Cd2Hg3Te5 [No. 160] (biaxially strained by -3% in the (0001) plane) was studied in SevenNet-l3i5 (machine-learned potential), where its lowest optical-branch frequency at the BZ center (negative for an imaginary mode) equals 16.22 cm^-1.
Within HSE06 with spin-orbit coupling where it matters, averaged at 300 K, over all directions, Ba4CaTi5O15 [No. 123] is found to have an average effective mass of holes with the HSE06 hybrid functional of 2.28 m0.
Within DFT (r2SCAN), MnAuGa [No. 187] is found to have a 3d orbital population per Mn atom (occupied states) of 5.5, a centre of gravity of the occupied Mn 3d states with respect to the Fermi energy of -3.44 eV, a 5d orbital population per Au atom (occupied states) of 9.6, a centre of gravity of the occupied Au 5d states with respect to the Fermi energy of -5.42 eV, a 4s orbital population per Ga atom (occupied states) of 1.3 and a centre of gravity of the occupied Ga 4s states with respect to the Fermi energy of -6.96 eV.
CuSbBO5 [No. 15] was studied in DFT (r2SCAN), where its E above hull equals 92 meV/atom, its cohesive energy Ec equals 4.94 eV/atom, its D_calc equals 5.50 g/cc and its E_form (SOC) equals -1.581 eV/atom.
a tetragonal InGaSb2(112) [zincblende (110)]/chalcopyrite CuInTe2(110) junction, lattice match 2 was studied in r²SCAN+rVV10 with dielectric-dependent hybrid r²SCAN band edges (remark: not checked against measurements), where its valence band offset ΔEv (positive if lower in the substrate) equals 0.38 eV and its conduction band offset ΔEc (positive if lower in the substrate) equals -0.34 eV.
A (001)-oriented surface of Ca5Ag2Ga [No. 140] (terminated by a half layer of Ga, with 2 Ca beneath) was studied in DFT (r2SCAN), where its work function φ equals 3.34 eV.
Within hybrid DFT (HSE06), a Cd monovacancy in Ca9CdO10 [No. 12] is found to have a double acceptor level (-2/-1) above Ev of 0.93 eV and a double acceptor level (-2/-1) below Ec of 4.16 eV.
Sr2AuGa [No. 38] was studied in DFT (r2SCAN) (remark: metallic, and in good metals electrons carry most of the heat), where its B/G equals 2.86, its speed of sound (longitudinal) equals 2.93 km s⁻¹, its speed of sound (transverse waves) equals 1.43 km s⁻¹, its Debye sound velocity vD equals 1.61 km s⁻¹, its Debye temperature θD equals 153 K and its theoretical minimum κL equals 0.33 W/m-K.
Ca2PbSe3 [Immm] was studied in hybrid DFT (HSE06), where its calculated band-gap energy equals 2.50 eV.
Within HSE06 + spin-orbit coupling, PtTi3S8 [No. 166] is found to have an undoped electrical conductivity over relaxation time along the a axis at 600 K of 0.0069 ×10¹⁸ per Ω m s, an undoped electrical conductivity over relaxation time along the a axis at 900 K of 0.16 ×10¹⁸ per Ω m s, an intrinsic c-axis conductivity per unit relaxation time (σc/τ) at T = 600 K of 0.00074 ×10¹⁸ per Ω m s and an intrinsic c-axis conductivity per unit relaxation time (σc/τ) at T = 900 K of 0.016 ×10¹⁸ per Ω m s.
Cs2Ba2PuO6 [No. 12] was studied in r²SCAN+U, where its magnetization M equals 0.18 μB per atom.
Within DFT (r2SCAN), NaGeOsO5 [C2/c] is found to have a V/N of 12.1 A^3/atom.
Pmc21 AlGaN2(100) [wurtzite (11-20)] on Cmc21 Ca3Ti2O7(110) was studied in r²SCAN+rVV10 with HSE06 band edges, where its valence band offset ΔEv (positive if lower in the substrate) equals 1.16 eV and its conduction band offset ΔEc (positive if lower in the substrate) equals 1.52 eV.
CaIn2Se4 [No. 66] was studied in r²SCAN+rVV10, where its V/N equals 27.3 A^3/atom.
Na2LiZnCl5 [Cmc21] was studied in DFT (r2SCAN), where its mean atoms-in-molecules (AIM) charge on Na equals 0.90 e, its mean atoms-in-molecules (AIM) charge on Li equals 0.91 e, its mean atoms-in-molecules (AIM) charge on Zn equals 1.17 e and its mean atoms-in-molecules (AIM) charge on Cl equals -0.78 e.
Hf3Mn2Si4 [C2/m] was studied in DFT (r2SCAN), where its density of states at the Fermi energy equals 0.49 per eV per atom.